DFT results

| Compound | Space group | Theory | Magnetic moment [μB/formula unit] |
|---|---|---|---|
| cubic Be₂Au | Fd3̄m | r2SCAN | 0.00 |